At the r2SCAN+rVV10 with HSE06 band edges level, Er vacancy in CsErCdTe3 (Cmcm) (in the growth that favours it most) (remark: further charges may be stable) shows a formation energy in the +1 charge state with the Fermi level at the valence band maximum of 1.37 eV, a formation energy in the -1 charge state with the Fermi level at the valence band maximum of 2.37 eV, a formation energy in the -2 charge state with the Fermi level at the valence band maximum of 3.03 eV and a formation energy in the -3 charge state with the Fermi level at the valence band maximum of 4.14 eV.

According to PBEsol, Sn-site Sb (Sb_Sn) in Zr₄NiSn (#124) (1 in 4) has a density of states within about 0.4 eV of the Fermi energy of 1.130 states/eV per atom.

At the HSE06 level, Ca₆EuO(PO₄)₄ (#166) shows a calculated minimum vertical gap between the valence and conduction bands of 3.94 eV.

According to r2SCAN, Ag5SF2 (Cm) has an elastic stiffness C44 of 11.3 GPa, an elastic stiffness C55 of 17.9 GPa, an elastic stiffness C66 of 18.4 GPa, an elastic stiffness C15 of 6.7 GPa, an elastic stiffness C25 of 6.7 GPa and an elastic stiffness C35 of 9.5 GPa.

According to r2SCAN, Na₂SbF₆ (#136) has an in-plane electron effective mass m*_ab of 5.2 m₀ and a conduction-band effective mass along c of 4.7 m₀.

According to r2SCAN, Co₅Pd (#12) has a plasma energy ħω_p of 6.52 eV, a √⟨v_F²⟩ of 4.93 ×10⁵ m/s, a ρ_0λ product of 7.99 ×10⁻¹⁶ Ω m², a ħω_p,min of 6.18 eV, a largest intraband plasma frequency of 7.01 eV and a product of resistivity and electron mean free path along the most favourable axis of 6.18 ×10⁻¹⁶ Ω m².

According to r2SCAN, Sc4Mo2Si3C3 (C2/c) has a DOS(E_F) of 0.26 per eV per atom.

According to r2SCAN with HSE06 band edges, SiGe(001) contacted by ScNi₂Ga (remark: this method failed its lab check) has a Φ_Bn of 0.41 eV and a Φ_Bp of 0.63 eV.

According to r2SCAN with HSE06 band edges, C on As's site in Be2Si2As3P (C2) (site 4c at 0.25 0.26 0.77, in the growth that favours it most) has a formation energy in the 0 charge state with the Fermi level at the valence band maximum of 2.34 eV and a formation energy in the -1 charge state with the Fermi level at the valence band maximum of 2.39 eV.

According to B1WC, Mg-site Zn (Zn_Mg) (4-fold site) in Mg₂Ge₃O₈ (#186) (1 in 4) has a calculated width of the largest electronic gap close to E_F of 4.346 eV and a calculated energy gap between occupied and unoccupied states of 4.346 eV.

At the r2SCAN with HSE06 band edges level, Sc-site Mg (Mg_Sc) in ScGeSbO₆ (#102) (remark: further charges may be stable) shows an unpaired electron number in the q = 0 state of 1 and an unpaired electron number in the q = -1 state of 0.00.

According to r2SCAN+rVV10, K2Au2PaTe4 (C2/m) has a distance to the convex hull of 16 meV per atom, an energy of cohesion of 3.78 eV atom⁻¹, a density ρ of 6.90 g cm⁻³ and a formation energy with SOC of -0.848 eV atom⁻¹.

According to GFN1-xTB (tight binding), CV₂ (#164) (+3% uniaxial strain along [0001], other dimensions held) has a lowest optical-branch frequency at the BZ center (negative for an imaginary mode) of 144.4 cm^-1.

At the r2SCAN level, In8IrO8 (Fm-3m) shows a principal EFG component V_zz at the Ir site of 0.00 ×10²¹ V/m², a principal EFG component V_zz at the O site of 3.59 ×10²¹ V/m², an O quadrupolar asymmetry parameter η_Q of 0.00, an O quadrupolar coupling constant C_Q (absolute value) of 2.22 MHz and a highest O NQR frequency of 0.667 MHz.

At the r2SCAN level, the L21 ScCu₂Ga (111) surface (terminated by Sc over Cu) shows a work function of 2.8 eV.

According to r2SCAN+rVV10, Cs₂OsBrCl₅ (#107) has a calculated E_g of 0.3 eV.

At the r2SCAN+rVV10 level, BaV₆O₁₁ (#194) shows a ΔE_f of -2.8 eV atom⁻¹.

At the r2SCAN level, SrMgPd2Ga4 (R-3m) shows a color coordinate L* of 75, an a* value of 5, a b* coordinate in CIELAB colour space of 9 and a C* value in CIELAB color space of 10.

According to HSE06+D3, C₁₀H₅Cl₂NO₂ (#2) has a calculated E_g of 3.9 eV.

At the r2SCAN level, 2H beta-copper(I) thiocyanate shows an averaged Cu self-IFC of 81 N/m, an averaged C self-IFC of 749 N/m, an averaged N self-IFC of 648 N/m and an averaged S self-IFC of 240 N/m.

According to r2SCAN, Hf₄RhAg (#123) has an imaginary part of the dielectric constant due to interband transitions at 0.5 eV of 50, an imaginary part of the dielectric constant due to interband transitions at 0.75 eV of 54, an imaginary part of the dielectric constant due to interband transitions at 1 eV of 30, an imaginary part of the dielectric constant due to interband transitions at 1.25 eV of 25, an imaginary part of the dielectric constant due to interband transitions at 1.5 eV of 27 and an imaginary part of the dielectric constant due to interband transitions at 2 eV of 21.

At the HSE06 level, Nb₃Sb₂Te₅ (#217) shows a calculated E_g of 1.2 eV.

According to r2SCAN+rVV10, Ba₃Sr₃Bi₂N₂ (#194) has a ΔE_f of -1.1 eV atom⁻¹.

At the r2SCAN level, magnesium nitrate (#205) shows a static k value of 5.